Calculated properties

crystal	space group	functional	conventional cell volume [Å³]	number of atoms in the cell
tetragonal As$_2$LaRu$_2$	I4/mmm	r²SCAN+rVV10	188.2	10